First-principles data

Crystal  Symmetry  Case  expt.  Functional  Remark  Result
LaAuZnGa₂  I4̄m2  lattice fixed to that of LaCuZnGa₂  -  HSE06  -  wavenumber of the lowest-lying optical phonon at the Brillouin zone centre (negative if imaginary) 47.73 cm^-1
hafnium(IV) selenide  -  point defect As(Se) in a sheet, 1/32 substitution  -  r2SCAN  doubtful  work function φ 6.03 eV
tetragonal Mn2B  I4/mcm  -  Mn2B (phase not stated): Debye temperature = 320 K (calorimetric, low-temperature specific heat)  r2SCAN  metallic, and in good metals electrons carry most of the heat  B/G 1.25; longitudinal sound velocity v_L 7.86 km/s; transverse speed of sound 4.89 km/s; average elastic wave velocity v_m 5.39 km/s; θ_D 767 K; minimum lattice contribution to the thermal conductivity 2.2 W m-1 K-1
CsCuBr2  P4/nmm  -  -  HSE12s  -  CBM effective mass 0.28 m₀
La₃CmO₇  Cmcm  -  -  r2SCAN  -  ΔE_f -3.36 eV atom⁻¹
C₁₀H₈Cl₃NOS  P1̄  -  -  r2SCAN+rVV10  -  average Bader volume of C 9.4 Å^3; average Bader volume of H 6.3 Å^3; average Bader volume of O 17.2 Å^3; average Bader volume of N 10.5 Å^3; average Bader volume of S 24.7 Å^3; average Bader volume of Cl 28.5 Å^3
ordered CdTe₀.₅S₀.₅  P3m1  -  -  r2SCAN+rVV10 and r2SCAN  signs depend on the cell's orientation  piezoelectric matrix element d15 (strain-charge form) 12.9 pC/N; piezoelectric matrix element d22 (strain-charge form) -5.1 pC/N; piezoelectric matrix element d31 (strain-charge form) 3.3 pC/N; piezoelectric matrix element d33 (strain-charge form) -7.6 pC/N
orthorhombic perovskite sodium magnesium hydride  -  -  -  r2SCAN  -  wavenumber of the most intense Raman band 554 cm^-1; strongest Raman peak area as % of total spectral area 29; Raman efficiency (strongest line) 37 ×10⁻⁹ per cm per sr; Raman efficiency (total) 130 ×10⁻⁹ per cm per sr; average electronic dielectric constant 3.33
AgNbO₃/NaSbO₃ on AgNbO₃(001)  -  -  -  a dielectric-dependent hybrid+SOC  -  valence band step from the second layer to the first layer 1.43 eV; calculated energy gap of the first layer 2.26 eV; calculated energy gap of the second layer 3.12 eV
KNaTe  Pnma  -  -  r2SCAN+rVV10 and r2SCAN  -  electron polaron coupling constant α 1.54; polaron binding energy for electrons 31 meV; m*_pol (electron) 0.31 m₀; hole polaron coupling constant (Froehlich alpha) 3.49; polaronic binding energy of a hole 72 meV; effective LO phonon energy ħω_LO 20 meV
Sc₅ZrRu₄  P4/mmm  -  -  r2SCAN  -  saturation magnetic polarisation J_s 0.048 T; Fermi-level spin polarization -8 %
h-BN  P63/mmc  Ca on B's site  -  r2SCAN+rVV10 with HSE06 band edges  -  donor level (0/+) above E_v 1.46 eV; donor level (0/+) below E_c 4.06 eV; acceptor level (-/0) above E_v 2.50 eV; acceptor level (-/0) below E_c 3.02 eV
CsAgO2  C2/c  -  -  r2SCAN  -  ΔE_f -0.76 eV atom⁻¹
monolayer GeSe on Pt(100)  -  -  -  r2SCAN+rVV10  the sheet didn't stay whole  work per unit area to rigidly separate the interface 2.69 J m⁻²; contact work function 5.83 eV; vacuum level shift on adding the 2D layer -1.58 eV
Sr₂CaV₂O₈  R3̄m  -  -  r2SCAN  -  CBM effective mass 2.60 m₀
magnesium tellurite  Pnma  -  -  r2SCAN  -  average Bader charge of Mg 1.77 e; average Bader charge of Te 2.35 e; average Bader charge of O -1.37 e
CH₅ClN₆  P2₁/c  -  -  r2SCAN+rVV10 shifted to the HSE06 gap  -  index of refraction at 23° to the a-axis for a wavelength of 589 nm 1.65; b-axis refractive index at 589 nm 1.67; principal refractive index at 589 nm (axis inclined 59° to c) 1.78
α-dimagnesium silicate  -  free holes  -  HSE06+SOC  -  (S²σ/τ)_max at room temperature 6.9 ×10¹⁰ W/(m K² s); (S²σ/τ)_max at T = 600 K 14 ×10¹⁰ W/(m K² s); (S²σ/τ)_max at T = 900 K 17 ×10¹⁰ W/(m K² s)
ordered Fe₂CoGe₀.₅Si₀.₅  P4̄m2  -  -  r2SCAN+SOC  -  magnetocrystalline anisotropy constant 0.050 MJ/m³; MCA energy 0.0046 meV per magnetic atom; total spin magnetisation (μ₀M_spin) 1.45 T
ScVCoB₆  Pmma  -  -  r2SCAN, Reuss's bound at 300 K  -  r2SCAN Reuss-averaged bulk modulus at room temperature 240.4 GPa
NdAgPb  P63mc  -  -  r2SCAN  -  reflectivity (450 nm) 47 %; reflectivity (550 nm) 54 %; reflectivity (633 nm) 56 %; reflectivity (650 nm) 57 %
ZnO₁₋ₓSₓ (x = 0.033)  P6₃mc  random solid solution  -  r2SCAN  -  V/N 12.0 Å^3/atom
Co2PdRhSe6  R3  -  -  r2SCAN+SOC  -  magnetocrystalline anisotropy constant 0.45 MJ/m³; MCA energy 0.25 meV per magnetic atom; total spin magnetisation (μ₀M_spin) 0.07 T
Na₄AgAt₅  R3̄m  -  -  r2SCAN shifted to the HSE06 gap+SOC  -  ordinary-ray index of refraction at a wavelength of 589 nm 2.37; real part of the refractive index for E ∥ c at 589 nm 2.34